Mn12Si5 (R32)
functional: PET-OMat-S (machine-learned potential)
volume of the unit cell (hexagonal axes, 51 atoms): 594.8 Å³

W2Sb3 (C2/m)
functional: PBEsol
volume of the unit cell: 417.8 Å³
number of formula units Z: 4

NdAlGe2 (P-3m1)
functional: MACE-MPA-0 (machine-learned potential)
volume of the unit cell: 179.8 Å³
number of atoms in the cell: 8

MgScIn6 (P4/mmm)
functional: SOGGA11
volume of the unit cell (Z = 1): 200.2 Å³
volume per atom: 25.02 Å³

TaNb2Pd6Al3 (Cmmm)
functional: HSE06
volume of the unit cell: 360.5 Å³
number of atoms in the cell: 24

Au2Se (Pn-3m)
functional: r2SCAN
volume of the unit cell (Z = 2): 169.6 Å³

VPtS4 (P2/m)
functional: PBE+D3(BJ)
volume of the unit cell (6 atoms): 104.2 Å³
volume per atom: 17.36 Å³

MgLa2ZrO6 (R-3)
functional: HSE06
volume of the unit cell (hexagonal axes, Z = 3): 392.9 Å³